Calculated properties

tetragonal FeAu [P4/mmm, No. 123] by DFT-LDA → total magnetic moment per formula unit 2.78 μB
Eu2AsBr [R-3m] by DFT (PBE) → magnetic moment 14.0 μB per formula unit
CoMnO3(OH) [Pc] by r2SCAN+U → magnetic moment per formula unit 0.00 μB
monoclinic Ca2YCu2Si2S [P2_1/m, No. 11] by r2SCAN meta-GGA → magnetic moment 0.00 μB per formula unit
CeNi4Cu [P-6m2] by r2SCAN meta-GGA (remark: the magnetic order is undecided) → magnetic moment 0.13 μB per formula unit
hexagonal SmPdTl [P-62m, No. 189] by DFT (PBE) (remark: 4f moments left out) → magnetic moment 0.00 μB/formula unit
hexagonal Li4Ga7Nb5O10 [P-6m2, No. 187] by r2SCAN meta-GGA → net moment 0.00 μB per formula unit
Ni3Pd5Te [C2/m] by r2SCAN meta-GGA (remark: the magnetic order is undecided) → magnetic moment 2.72 μB/formula unit
monoclinic Na9(N3)Cl8 [C2/m, No. 12] by r2SCAN meta-GGA → total spin moment 0.00 μB per formula unit
rhombohedral Sn4AsSe3 [R-3m, No. 166] by DFT (PBEsol) → total magnetic moment per formula unit 0.00 μB
triclinic MnPd72Si23 [P1, No. 1] by r2SCAN meta-GGA (remark: the magnetic order is undecided) → magnetic moment 4.84 μB/formula unit
tetragonal ScTi2Mn [I4/mmm, No. 139] by r2SCAN meta-GGA → magnetic moment per formula unit 0.0 μB
rhombohedral Ti2Sn2N [R-3m, No. 166] by r2SCAN meta-GGA → magnetic moment 0.00 μB per formula unit
cubic Cs2ThCl6 [Fm-3m, No. 225] by r2SCAN+rVV10 → magnetic moment 0.00 μB/formula unit
orthorhombic Hf2ZrVN4 [Pmmm, No. 47] by TM (remark: doubtful: the run may have ended in a false, metastable or unconverged electronic or spin state) → total spin moment 0.00 μB per formula unit
cubic Cs2Zn3Sn2 [I2_13, No. 199] by HSE06 hybrid DFT → total magnetic moment per formula unit 0.00 μB
tetragonal V6CoGa [P-4m2, No. 115] by r2SCAN meta-GGA → net moment 0.10 μB per formula unit
LiBiTiO4 [P21/c] by r2SCAN+rVV10 → net magnetic moment 0.00 μB/formula unit
orthorhombic Mg3CoO4 [Cmmm, No. 65] by DFT (PBEsol) (remark: other calculations of this phase find no net moment) → magnetic moment 3.00 μB/formula unit
Pd3Cu3Ga2 [P-4m2] by r2SCAN meta-GGA → net moment 0.00 μB per formula unit
rutile CrO2 [P4_2/mnm, No. 136] by DFT-LDA (remark: not the ground state) → magnetic moment 0.00 μB/formula unit
monoclinic Co2Ni3Pt4 [C2/m, No. 12] by r2SCAN meta-GGA → total spin moment 8.05 μB per formula unit
LiLu4RhSi4 [P21/m] by DFT (PBE) → total magnetic moment 0.00 μB/formula unit
Tl2BiPuSe4 [P2/m] by r2SCAN+rVV10 → total magnetic moment 0.00 μB/formula unit
rhombohedral UNF3 [R-3c, No. 167] by r2SCAN+rVV10 → magnetic moment 0.00 μB per formula unit
orthorhombic NdRu2CP [Cmcm, No. 63] by r2SCAN meta-GGA (remark: another spin order may be lower) → magnetic moment 3.12 μB per formula unit
monoclinic Ge2SiO6 [C2, No. 5] by r2SCAN+rVV10 → net moment per formula unit 0.00 μB
monoclinic LuAlSe3 [P2_1/m, No. 11] by r2SCAN+rVV10 → net magnetic moment 0.00 μB per formula unit
rhombohedral CoSiO3 [R-3, No. 148] by r2SCAN+U → total spin moment 0.00 μB/formula unit
tetragonal Hf2TiInN [P4/mmm, No. 123] by r2SCAN meta-GGA → total spin moment per formula unit 0.00 μB
tetragonal MnCo2Pt9 [P4/mmm, No. 123] by HSE06 hybrid DFT → net magnetic moment per formula unit 11.69 μB
orthorhombic MgNiCoO4 [Imma, No. 74] by r2SCAN+U → net moment 1.00 μB per formula unit